| crystal | space group | case | method | remark | magnetic moment [μ_B/atom] |
|---|---|---|---|---|---|
| cubic Fe7Co | Im-3m, cubic | - | DFT (r2SCAN) | - | 2.52 |
| VSnSe4 | - | sheet, uniaxially strained in-plane by +1%, normal to a shortest lattice vector | DFT-PBE | doubtful | 0.13 |
| CsMgSb | P4/nmm | - | DFT-PBE | - | 0.00 |
| trigonal Er2Rh3Zn | P-3m1, trigonal | - | DFT (r2SCAN) | 4f moments left out | 0.00 |
| orthorhombic GeSiAs2Se2 | Pnna, orthorhombic | - | r²SCAN+rVV10 | - | 0.00 |
| orthorhombic KSnCl3 (potassium tin trichloride) | Cmc21, orthorhombic | - | DFT (r2SCAN) | - | 0.00 |
| orthorhombic RbPb2Ta3O10 | Amm2, orthorhombic | - | DFT (r2SCAN) | - | 0.00 |
| tetragonal SrIn2Cl4 | I-42d, tetragonal | - | r²SCAN+rVV10 | - | 0.00 |
| rhombohedral Sc2CuZn3 | R-3m, rhombohedral | - | DFT (r2SCAN) | - | 0.00 |
| tetragonal Pb2CoNbO6 | I4mm, tetragonal | - | r²SCAN+U | - | 0.00 |
| orthorhombic CoTiI5 | Cmme, orthorhombic | - | r²SCAN+U+rVV10 | - | 0.00 |
| tetragonal double perovskite Cs2AgAuCl6 | - | - | r²SCAN+rVV10 | - | 0.00 |
| orthorhombic ScGa2 | Cmmm, orthorhombic | - | DFT (r2SCAN) | - | 0.00 |
| tetragonal MgMn2Ga2Ge | P4/nmm, tetragonal | - | r²SCAN+rVV10 | - | 0.00 |
| tetragonal Li2CaSiO4 (lithium calcium orthosilicate) | I-42m, tetragonal | - | hybrid DFT (HSE06) | - | 0.00 |
| rhombohedral Cd2InAsTe | R3m, rhombohedral | - | r²SCANh | - | 0.00 |
| Ca3Sn2Ge3 | Cmcm | - | r²SCAN+rVV10 | - | 0.00 |
| rhombohedral Ti3B2N2 | R-3m, rhombohedral | - | DFT (r2SCAN) | - | 0.00 |
| orthorhombic CaY2Al2 | Cmmm, orthorhombic | - | DFT (r2SCAN) | - | 0.00 |
| monoclinic Ba7B16O31 | C2, monoclinic | - | DFT (r2SCAN) | - | 0.00 |
| tetragonal KCl3 (potassium trichloride) | P4/nmm, tetragonal | - | DFT (r2SCAN) | - | 0.00 |
| monoclinic Gd2ZnSeS3 | Pc, monoclinic | - | DFT-PBE | - | 0.00 |
| tetragonal Zr5Ti3Mo2Cu2 | P4mm, tetragonal | - | DFT (r2SCAN) | the magnetic order is undecided | 0.08 |
| tetragonal V3AsP | P4/m, tetragonal | - | DFT-PBE | - | 0.13 |